| Formula | Space group | Method | Result |
|---|---|---|---|
| monoclinic Pd3Pt6Sc2Y | C2/m | r²SCAN | mean atomic volume 16.2 Å³/atom |
| HfZrO4 | Pc | DD-r2SCANH | theoretical bandgap energy 6.19 eV |